Simulation summary

| formula | symmetry | theory | result |
|---|---|---|---|
| Na2AgSb | Cmcm | r2SCAN+rVV10 | isochoric molar heat capacity at 50 K 47.2 J/(mol K); isochoric molar heat capacity at 100 K 78.4 J/(mol K); isochoric molar heat capacity at 200 K 93.6 J/(mol K); isochoric molar heat capacity at 298 K 96.8 J/(mol K); isochoric molar heat capacity at 600 K 99.2 J/(mol K); isochoric molar heat capacity at 1000 K 99.6 J/(mol K) |
| hexagonal SrAg$_2$In | P6$_3$/mmc | r2SCAN meta-GGA | energy above the hull (EAH) 55 meV/atom; atomisation energy per atom 2.79 eV/atom; density of states at the Fermi level 0.43 per eV per atom; Sommerfeld constant without mass enhancement 4.04 mJ/(mol K²); density 6.65 g/cm3 |